Computed values

ScWMo (Imma); r2SCAN; stiffness matrix element C44 70.6 GPa; stiffness matrix element C55 67.9 GPa; stiffness matrix element C66 51.0 GPa
Fe2P-type Pt2Ge; r2SCAN; stiffness matrix element C11 223 GPa; stiffness matrix element C12 190 GPa; stiffness matrix element C13 173 GPa; stiffness matrix element C33 210 GPa; stiffness matrix element C44 71.6 GPa
Ta6Ru5Rh (C2/m); r2SCAN; stiffness matrix element C46 13.2 GPa
Y4Ir3Ge (Pmm2, no. 25); r2SCAN; stiffness matrix element C11 114 GPa; stiffness matrix element C12 97.4 GPa; stiffness matrix element C13 82.7 GPa; stiffness matrix element C22 123 GPa; stiffness matrix element C23 98.5 GPa; stiffness matrix element C33 167 GPa
copper oxysulfate (C2/m, no. 12); r2SCAN (remark: elastically unstable); stiffness matrix element C11 121 GPa; stiffness matrix element C12 65.7 GPa; stiffness matrix element C13 79.4 GPa; stiffness matrix element C22 135 GPa; stiffness matrix element C23 74.2 GPa; stiffness matrix element C33 186 GPa
FeCo4 (I4/mmm, no. 139); r2SCAN; stiffness matrix element C11 281 GPa; stiffness matrix element C12 160 GPa; stiffness matrix element C13 159 GPa; stiffness matrix element C33 289 GPa; stiffness matrix element C44 151 GPa; stiffness matrix element C66 154 GPa
Ag2CuAlO4 (P2/m, no. 10); r2SCAN; stiffness matrix element C46 0.8 GPa
1T'-WTe2 (P21/m); r2SCAN+rVV10; stiffness matrix element C11 176 GPa; stiffness matrix element C12 42.1 GPa; stiffness matrix element C13 12.7 GPa; stiffness matrix element C22 130 GPa; stiffness matrix element C23 19.4 GPa; stiffness matrix element C33 33.4 GPa